Task: estimate the DFT-r2SCAN result for rhombohedral Hf3ZrC2 (R-3m, no. 166).
Answer: cell volume V (hexagonal axes) 601.2 Å³ and number of formula units Z 6

Task: estimate the DFT-PBEsol result for orthorhombic K2Zn3Cd5P2As4 (Fmm2, no. 42).
Answer: volume of the unit cell 1484 Å³ and number of formula units Z 4

Q: What does MACE-MPA-0 (machine-learned potential) give for Li8ZrO6 (R-3)?
A: The conventional cell volume (hexagonal axes, Z = 3) is 415.7 Å³.

Q: What does r²SCAN+U give for monoclinic KTl2WF6 (P21/c, no. 14)?
A: The unit cell volume is 372.6 Å³ and the number of atoms in the cell is 20.

Task: estimate the DFT-r2SCAN result for tetragonal Ag3Sc2Au2Zn (P-4m2, no. 115).
Answer: unit-cell volume 141.7 Å³ and number of atoms in the cell 8

Q: What does DFT-r2SCAN give for tetragonal VNiAl (P4mm, no. 99)?
A: The conventional cell volume is 75.96 Å³, the number of formula units Z is 2 and the volume per atom is 12.66 Å³.

Q: What does PBE0 give for Li2Ba2SbBi (P-6m2)?
A: The unit-cell volume is 194.5 Å³, the number of formula units Z is 1 and the volume per atom is 32.42 Å³.

Task: estimate the MS2 result for cubic Si7C (P-43m, no. 215).
Answer: cell volume (8 atoms) 138.1 Å³

Task: estimate the DFT-r2SCAN result for tetragonal BaLuF5 (I4/mcm, no. 140).
Answer: unit cell volume (28 atoms) 386.1 Å³

Task: estimate the DFT-PBE result for rhombohedral GaAl6Sb7 (R3m, no. 160).
Answer: unit cell volume (hexagonal axes, 42 atoms) 1269 Å³

Q: What does DFT-PBEsol give for HfHgSe2 (R-3m)?
A: The volume of the unit cell (hexagonal axes) is 342.2 Å³ and the number of formula units Z is 3.

Q: What does DFT-r2SCAN give for monoclinic HfTaMoPb (C2/m, no. 12)?
A: The conventional cell volume is 340.2 Å³, the number of atoms in the cell is 16 and the volume per atom is 21.26 Å³.

Task: estimate the revTPSS result for spinel CdCr2Se4.
Answer: cell volume (Z = 8) 1250 Å³

Task: estimate the DFT-PBE result for CsCl-type PdMg.
Answer: unit cell volume 32.39 Å³ and number of atoms in the cell 2

Q: What does DFT-HSE06 give for Ba3(AsO4)2 (R-3m)?
A: The volume of the unit cell (hexagonal axes) is 619.7 Å³, the number of atoms in the cell is 39 and the volume per atom is 15.89 Å³.

Q: What does DFT-HSE06 give for hexagonal AgPb3SiSe4Br3 (P63, no. 173)?
A: The volume of the conventional unit cell is 734.6 Å³, the number of atoms in the cell is 24 and the volume per atom is 30.61 Å³.

Task: estimate the DFT-PBEsol result for orthorhombic SrSnZr2O6 (Pmm2, no. 25).
Answer: cell volume V (10 atoms) 142.2 Å³

Task: estimate the DFT-PBEsol result for monoclinic LaRh (P21/m, no. 11).
Answer: unit cell volume 90.49 Å³ and number of formula units Z 2

Task: estimate the DFT-r2SCAN result for Cs2MgPb (Cmcm).
Answer: conventional cell volume (16 atoms) 783.9 Å³

Q: What does r²SCAN+rVV10 give for rhombohedral Ag4CoSc3O8 (R-3m, no. 166)?
A: The unit cell volume (hexagonal axes, Z = 3) is 616.8 Å³.

Q: What does r²SCAN+rVV10 give for K2SiSb2 (Ibam)?
A: The cell volume is 707.4 Å³, the number of atoms in the cell is 20 and the volume per atom is 35.37 Å³.

Q: What does r²SCAN+U give for orthorhombic KMn2CrO6 (Cmcm, no. 63)?
A: The volume of the conventional unit cell is 555.6 Å³ and the number of formula units Z is 4.

Task: estimate the PET-MAD-S 1.6 (machine-learned potential) result for Li2InAsS4 (I-42m).
Answer: unit-cell volume (16 atoms) 351.9 Å³

Task: estimate the DFT-PBEsol result for B1 ScAs.
Answer: unit cell volume 158.3 Å³, number of formula units Z 4 and volume per atom 19.79 Å³

Q: What does DFT-PBE give for rhombohedral Na2SnMoO6 (R-3, no. 148)?
A: The volume of the unit cell (hexagonal axes, 30 atoms) is 360.2 Å³ and the volume per atom is 12.01 Å³.

Task: estimate the MACE-MPA-0 (machine-learned potential) result for tetragonal PdPt3Ni4Ge2Si2 (I4mm, no. 107).
Answer: unit cell volume (24 atoms) 321.1 Å³

Task: estimate the DFT-PBE result for hexagonal LaNi2 (P6/mmm, no. 191).
Answer: cell volume (Z = 1) 58.26 Å³

Q: What does DFT (LDA) give for cubic LaOs4Sb12 (Im-3, no. 204)?
A: The unit-cell volume is 791.5 Å³ and the number of atoms in the cell is 34.

Q: What does DFT-r2SCAN give for orthorhombic Y2PtCuGa4 (Amm2, no. 38)?
A: The unit-cell volume is 286.4 Å³ and the number of formula units Z is 2.

Task: estimate the r²SCAN+D3(BJ)-ATM result for monoclinic Cu2Ga2SeS3 (C2, no. 5).
Answer: volume of the conventional unit cell 306.0 Å³ and number of formula units Z 2

Q: What does PET-OMat-S (machine-learned potential) give for trigonal GaAl3As2Sb2 (P3m1, no. 156)?
A: The unit-cell volume is 215.4 Å³, the number of formula units Z is 1 and the volume per atom is 26.92 Å³.

Task: estimate the DFT-r2SCAN result for orthorhombic TiPN3 (Amm2, no. 38).
Answer: unit cell volume (Z = 2) 127.4 Å³